First-principles data

| compound | symmetry | system | theory | result |
|---|---|---|---|---|
| YIr2Al3 | P6/mmm | - | DFT (r2SCAN) | shear modulus G 84.2 GPa; Young's modulus 214 GPa; ν 0.27; density 8.99 g/cm^3; modulus of hydrostatic compression 152 GPa; universal elastic anisotropy index 0.12 |
| cubic BAs | F-43m | As on B's site next to interstitial H | hybrid DFT (HSE06) | complex binding energy (isolated defects minus complex) for (As_{B}-H_{i})⁺ from As_{B}⁺ + H_{i}⁰ 1.73 eV; complex binding energy (isolated defects minus complex) for (As_{B}-H_{i})⁰ from As_{B}⁺ + H_{i}⁻ 1.13 eV; complex binding energy (isolated defects minus complex) for (As_{B}-H_{i})⁻ from As_{B}⁰ + H_{i}⁻ 0.74 eV |